First-principles data

* YAlO3 in Cmcm, orthorhombic: HSE06 hybrid DFT calculated energy gap 5.74 eV
* Rb2CdZn2Se4 in Ibam: r2SCAN meta-GGA calculated energy gap 2.36 eV